Q: What does SevenNet-l3i5 (machine-learned potential) give for CdTiO3 (R32)?
A: The unit cell volume (hexagonal axes, 30 atoms) is 368.0 Å³ and the volume per atom is 12.27 Å³.

Q: What does r2SCAN meta-GGA give for InGa5ScSb7 (R3m)?
A: The unit cell volume (hexagonal axes) is 1290 Å³, the number of formula units Z is 3 and the volume per atom is 30.72 Å³.

Q: What does MACE-MPA-0 (machine-learned potential) give for AlGaLa2O6 (P4/mmm, no. 123)?
A: The unit cell volume is 115.4 Å³, the number of atoms in the cell is 10 and the volume per atom is 11.54 Å³.

Task: estimate the r2SCAN meta-GGA result for Zn3Mg2SSe4 (R3m, no. 160).
Answer: volume of the unit cell (hexagonal axes) 702.5 Å³ and number of formula units Z 3

Task: estimate the r2SCAN meta-GGA result for Al6RuNi5 (Cmmm, no. 65).
Answer: unit-cell volume 288.6 Å³ and number of atoms in the cell 24

Task: estimate the DFT (PBEsol) result for WLiCsO4 (I-4, no. 82).
Answer: unit cell volume (14 atoms) 284.8 Å³

Task: estimate the vdW-DF3-opt1 result for PtTi2S4Se2 (P3m1, no. 156).
Answer: cell volume V (9 atoms) 175.9 Å³

Q: What does PET-OMat-S (machine-learned potential) give for Al5Ni2Co2W (R3m, no. 160)?
A: The unit cell volume (hexagonal axes) is 380.1 Å³ and the number of formula units Z is 3.

Q: What does r2SCAN meta-GGA give for HfZrNb2N4 (P3m1)?
A: The cell volume is 89.73 Å³ and the number of atoms in the cell is 8.

Q: What does r2SCAN+U give for Ni2VO7P (Cm, no. 8)?
A: The unit cell volume (22 atoms) is 243.8 Å³ and the volume per atom is 11.08 Å³.

Task: estimate the SevenNet-l3i5 (machine-learned potential) result for Cd4SeTe3 (P3m1, no. 156).
Answer: cell volume 278.7 Å³ and number of formula units Z 1

Q: What does r2SCANh give for TcMg12As5N18 (Cm, no. 8)?
A: The cell volume V (Z = 2) is 864.0 Å³ and the volume per atom is 12.00 Å³.